Calculated properties

Li2FeSiO4 (Pmn21); r²SCAN+U; volume of the unit cell (16 atoms): 164.2 Å³; volume per atom: 10.26 Å³
Rb4MoSe2S2 (Cmm2); PET-OMat-S (machine-learned potential); unit cell volume (18 atoms): 655.7 Å³
Sc2AsBi (R-3m); PET-OMat-S (machine-learned potential); volume of the conventional unit cell (hexagonal axes): 286.1 Å³; number of formula units Z: 3
AlTi2Zr (P4/mmm); DFT-r2SCAN; unit cell volume (Z = 1): 73.04 Å³
Al2Co3Ge (Cmmm); DFT-HSE06; conventional cell volume: 138.5 Å³; number of atoms in the cell: 12; volume per atom: 11.54 Å³
TiSe5 (Cmcm); r²SCAN+rVV10; cell volume V (Z = 4): 584.4 Å³
Mo2V3Nb2 (R-3m); DFT-PBEsol; volume of the unit cell (hexagonal axes, 21 atoms): 313.2 Å³
La4NCl5 (C2/m); vdW-DF3-opt2; cell volume: 521.0 Å³; number of formula units Z: 2
SnMo2S2Se4 (P3m1); optB88-vdW; unit-cell volume: 200.4 Å³; number of formula units Z: 1
Fe3Co2 (R-3m); SevenNet-0 (machine-learned potential); unit cell volume (hexagonal axes): 169.1 Å³; number of atoms in the cell: 15
Mn2B (I4/mcm); DFT-PBEsol; cell volume V: 102.0 Å³; number of formula units Z: 4
AlNbTi (Imm2); MACE-MPA-0 (machine-learned potential); volume of the unit cell (6 atoms): 102.0 Å³
beta-NaS (P6_3/mmc); SevenNet-0 (machine-learned potential); unit cell volume (8 atoms): 181.9 Å³; volume per atom: 22.73 Å³
LaNO4 (I41/amd); MACE-MPA-0 (machine-learned potential); volume of the conventional unit cell (Z = 4): 304.5 Å³; volume per atom: 12.69 Å³
CaLaPdCu (Amm2); MACE-MPA-0 (machine-learned potential); cell volume (Z = 2): 199.4 Å³; volume per atom: 24.93 Å³
Ga2Ni2YC (P4/mmm); DFT-HSE06; volume of the conventional unit cell (Z = 1): 82.08 Å³
Ni4Li3O4F3 (I4/mmm); PBE+U; unit cell volume: 252.6 Å³; number of atoms in the cell: 28
ordered Sn0.5Ge0.5Se0.5Te0.5 (Pm); r²SCAN+rVV10; volume of the conventional unit cell (8 atoms): 222.8 Å³; volume per atom: 27.85 Å³
RbVMoO6 (P1); DFT-HSE06; unit cell volume (36 atoms): 547.6 Å³
Ir2ZnAl (Fm-3m); vdW-DF-cx; volume of the unit cell: 216.4 Å³; number of formula units Z: 4; volume per atom: 13.53 Å³
Pd3Pb2Te2 (Pmmn); DFT-PBE; unit cell volume (Z = 2): 347.1 Å³; volume per atom: 24.79 Å³
delafossite CuRhO2 (R-3m); DFT-r2SCAN; volume of the unit cell (hexagonal axes, Z = 3): 141.1 Å³
γ-MoC (P-6m2); HISS; unit-cell volume (2 atoms): 20.01 Å³; volume per atom: 10.00 Å³
SrAuIn2Ge (I4mm); DFT-PBEsol; unit cell volume (10 atoms): 240.6 Å³
CuPrOSe (P4/nmm); DFT-PBE; volume of the conventional unit cell: 145.3 Å³; number of formula units Z: 2
GaAl3Mo4Zr4 (Amm2); PET-OMAD-S (machine-learned potential); unit cell volume: 425.6 Å³; number of formula units Z: 2; volume per atom: 17.73 Å³
Sn4S2SeTe (Pmmm); SevenNet-0 (machine-learned potential); unit cell volume: 221.2 Å³; number of formula units Z: 1
SnGe4C (P3m1); DFT-r2SCAN; unit cell volume (Z = 1): 126.7 Å³
In3Zn3Mg10 (P-62m); DFT-r2SCAN; cell volume V (16 atoms): 341.1 Å³
VO2 (P4_2nm); DFT-PBE (remark: not the ground state); unit cell volume: 60.54 Å³; number of formula units Z: 2; volume per atom: 10.09 Å³
rhombohedral Bi2Se3; PBE+D4; unit cell volume (hexagonal axes, 15 atoms): 422.2 Å³
ZnK3H5 (I4/mcm); DFT-PBE; unit-cell volume (36 atoms): 642.6 Å³